Computed values

YPt2Pb (P63/mmc) by DFT-r2SCAN → net magnetic moment per formula unit 0.00 μB
ReTe$_{2}$ (#205) by PW91 → net magnetic moment per formula unit 0.82 μB
KLiS (#129) by r²SCAN+rVV10 → net magnetic moment per formula unit 0.00 μB
Cs3YF6 (I4/mmm) by DFT-r2SCAN → net magnetic moment per formula unit 0.00 μB
AlHfLi$_{3}$O$_{5}$ (#8) by DFT-r2SCAN → net magnetic moment per formula unit 0.00 μB
VWNi2 (Pm) by DFT-r2SCAN (remark: the magnetic order is undecided) → net magnetic moment per formula unit 0.00 μB
Ca2GaAlSi2 (P3m1) by r²SCAN+rVV10 → net magnetic moment per formula unit 0.00 μB
Ag$_{2}$Al$_{6}$FeMn$_{3}$ (#107) by DFT-PBEsol (remark: another spin order may be lower) → net magnetic moment per formula unit 6.51 μB
AcMg6Zn4 (P-6m2) by DFT-r2SCAN → net magnetic moment per formula unit 0.00 μB
O$_{3}$Os (#221) by DFT-r2SCAN → net magnetic moment per formula unit 0.00 μB
Al$_{2}$CrIn (#139) by PBEsol+SOC → net magnetic moment per formula unit 0.00 μB
Fe$_{2}$MgY (#99) by DFT-r2SCAN (remark: the magnetic order is undecided) → net magnetic moment per formula unit 5.4 μB